Computed values

At the PET-OMAD-S (machine-learned potential) level, HfZrPd₂ (space group Pmmm, #47) (remark: doubtful) shows a ΔH_f of -0.63 eV per atom.
At the r²SCAN level, Pt₄AuZn₅ (space group P4/mmm, #123) shows a Drude plasma energy ħΩ_p of 6.97 eV, a square root of the mean-square Fermi velocity of 11.0 ×10⁵ m/s, a resistivity–mean free path product (ρλ) of 12.1 ×10⁻¹⁶ Ω m², a smallest principal plasma frequency of 6.42 eV, a maximum Drude plasma frequency of 7.96 eV and a ρλ along the most favorable axis of 10.7 ×10⁻¹⁶ Ω m².
At the r2SCAN+rVV10 with HSE06 band edges level, a monoclinic InGa₃N₄(010) [wurtzite (11-20)]/hexagonal K₃As(101̄0) heterostructure shows a ΔE_v (InGa₃N₄ relative to K₃As) of -1.75 eV and a ΔE_c (InGa₃N₄ relative to K₃As) of -0.30 eV.
At the r²SCAN level, MgZn₇O₈ (space group P3m1, #156) shows a specific heat capacity at 300 K of 0.521 J/(g K).
At the HSE06 level, In₂BP₃ (space group Imm2, #44) shows a calculated lowest direct bandgap of 1.327 eV and a hole effective mass (harmonic mean over directions) of 0.217 m0.
At the r²SCAN level, Cu₂MgO₃ (space group Pmmn, #59) shows a percent a-axis strain at 1% volumetric strain of 0.07, a percentage b-axis strain at 1% volumetric strain of 0.39 and a Δc/c (%) per 1% ΔV/V of 0.54.
According to r2SCAN+rVV10, Ba2SrSnN (space group P4/mmm) has an absolute value of the nuclear quadrupole coupling constant of strontium of 128 MHz, a Sr NQR frequency ν_NQR (highest line) of 21.2 MHz, an electric field gradient (EFG) V_zz at tin nuclei of 6.97 ×10²¹ V/m², an EFG asymmetry parameter η at the Sn site of 0.33, an electric field gradient (EFG) V_zz at nitrogen nuclei of 2.74 ×10²¹ V/m² and an EFG asymmetry parameter η at the N site of 0.49.
According to r²SCAN, NaTl₃Cu₄Te₂O₁₂ (space group C2/m, #12) (T/K = 300) has a phononic part of the thermal conductivity of 0.83 W m⁻¹ K⁻¹, an isotopically pure κ_ph of 0.83 W m⁻¹ K⁻¹, a lattice thermal conductivity including grain-boundary scattering (100 nm grains) of 0.82 W m⁻¹ K⁻¹, a phonon thermal diffusivity of 0.35 mm²/s, an isochoric heat capacity per unit volume of 2.38 MJ/(m³ K) and a heat-capacity-weighted phonon–phonon linewidth in per cent of frequency of 6.7.
At the HSE06 level, Ba₃Rh₂RuO₉ (space group R3m, #160) shows an optical dielectric constant of 8.68, a RI of 2.95, a Δn of 1.551, a sub-gap reflectivity R of 0.243 and an electronic polarisability of 35.7 Å³ per formula unit.
According to r²SCAN, MgPd₅Ga₂ (space group I4/mmm, #139) has a Pd 4d electron count per atom (filled states) of 9.4, an occupied Pd 4d band center relative to the Fermi level of -3.14 eV, a Ga 4s electron count per atom (filled states) of 1.3, an occupied Ga 4s band center relative to the Fermi level of -6.66 eV, a Ga 4p electron count per atom (filled states) of 2.1 and an occupied Ga 4p band center relative to the Fermi level of -3.98 eV.
At the r2SCAN+SOC level, GaRhS₃ (space group Pnma, #62) shows a σ_aa/τ at zero doping and T = 900 K of 0.00032 ×10¹⁸ per Ω m s, an undoped electrical conductivity over relaxation time along the b axis at 900 K of 0.00068 ×10¹⁸ per Ω m s and a σ_c/τ (undoped, 900 K) of 0.00030 ×10¹⁸ per Ω m s.
At the r²SCAN level, BaSrGeO₄ (space group P2₁/m, #11) shows a second-order elastic constant C46 of -6.1 GPa.
According to r²SCAN, Sc₄Mg₃In (space group I4/mmm, #139) has a Re(ε) at 633 nm of -2.6 and an ε_2 at 633 nm of 19.
At the r2SCAN+SOC level, V₆CoSn (space group Pm3̄, #200) shows a magnetic anisotropy energy density of 0.38 MJ/m³ and an anisotropy energy E_ani of 0.26 meV per magnetic atom.
At the HSE06 level, C₇H₄N₂F₂ (space group P1̄, #2) shows a calculated minimum vertical gap between the valence and conduction bands of 4.69 eV and a calculated E_g^SOC of 4.66 eV.
At the r²SCAN level, Y₂MnSi₄ (space group Amm2, #38) shows a ΔH_f of -0.55 eV per atom.